We ran PBE on S-site P (PS) in shandite Co₃Sn₂S₂ (1 out of 8) and found that its calculated E_LUMO − E_HOMO is 0.000 eV.
When Y-site Zr (ZrY) in N2 Sc1 Y1 (space group C2/m) (1 out of 8) is calculated with PBEsol, the calculated E_LUMO − E_HOMO is 0.000 eV.
When Mn substituting for Cu (site 1 of 2) in Cu2ZnGeSe4 (space group I-4) (25% Mn) is calculated with TPSS, the calculated E_LUMO − E_HOMO is 0.000 eV.
We ran PBE+D3(BJ) on laitakarite (Bi₄Se₃) and found that its calculated E_LUMO − E_HOMO is 0.023 eV.
When Hg-site Li (LiHg) in ordered Hg₀.₅Zn₀.₅S₀.₅Te₀.₅ (space group R3m) (1 out of 7) is calculated with PBE, the calculated E_LUMO − E_HOMO is 0.000 eV.
We ran RPBE on a neutral Si antisite on the Ru site (SiRu) in FeSi-type ruthenium monosilicide (space group P2₁3) (supercell size: 32 atoms) and found that its calculated E_LUMO − E_HOMO is 0.000 eV.
We ran LDA on a neutral Si-site vacancy (VSi) (site 6 of 9) in ordered Ge₀.₁Si₀.₉ (space group Cm) (supercell size: 30 atoms) and found that its calculated E_LUMO − E_HOMO is 0.000 eV.
We ran HSE06@PBE on Ga-site Al (AlGa) (site 3 of 6) in As1 Ga6 P5 (space group Pm) (1 out of 12) and found that its calculated E_LUMO − E_HOMO is 2.127 eV.
When a neutral Ge vacancy (site 1 of 3) in Ge3Si5 (space group Pm) (32-atom cell) is calculated with mBJ (remark: doubtful: a label or description may not fit the structure that was computed), the calculated E_LUMO − E_HOMO is 0.000 eV.
We ran HSE06 on Se-site As (AsSe) in Pt1 S3 Se1 Sn1 (space group P3m1) ((0001) biaxial strain ε_∥ = -0.8% (ordered-cell indexing), 1 of 4 sublattice sites) and found that its calculated E_LUMO − E_HOMO is 0.000 eV.